Calculations on Mn2NbPt3 (#123) with r²SCAN yield a DOS at the Fermi level (SOC included) of 0.25 per eV per atom and a cohesion energy calculated with SO coupling of 5.43 eV atom⁻¹.
Calculations on AgSn2Bi (Cmcm) with r2SCAN+rVV10 yield a DOS at the Fermi level (SOC included) of 0.39 per eV per atom.
With r²SCAN, we obtain for BiNbSe2 (#166) a DOS at the Fermi level (SOC included) of 0.63 per eV per atom.
Calculations on Ba3La4Te8 (#12) with r2SCAN+rVV10 yield a DOS at the Fermi level (SOC included) of 0.36 per eV per atom.
Calculations on Ni8Sn (I4/mmm) with r²SCAN yield a DOS at the Fermi level (SOC included) of 1.02 per eV per atom.
Calculations on GeSb3Te4Y8 (#166) with r2SCAN+rVV10 yield a DOS at the Fermi level (SOC included) of 0.35 per eV per atom.
Calculations on AlHfMn4 (#216) with r²SCAN yield a DOS at the Fermi level (SOC included) of 0.60 per eV per atom and a cohesion energy calculated with SO coupling of 3.89 eV atom⁻¹.
Calculations on RhTa2V (#40) with r²SCAN yield a DOS at the Fermi level (SOC included) of 0.48 per eV per atom and a cohesion energy calculated with SO coupling of 6.56 eV atom⁻¹.
With r²SCAN, we obtain for N3Sc10Sn4 (#139) a DOS at the Fermi level (SOC included) of 0.60 per eV per atom.
Calculations on Ir7V (#225) with r²SCAN yield a DOS at the Fermi level (SOC included) of 0.65 per eV per atom and a cohesion energy calculated with SO coupling of 6.43 eV atom⁻¹.
Calculations on Al5Pt3Sr (#63) with r²SCAN yield a DOS at the Fermi level (SOC included) of 0.36 per eV per atom.
With r²SCAN, we obtain for SrMg3Au (P21/m) a DOS at the Fermi level (SOC included) of 0.50 per eV per atom.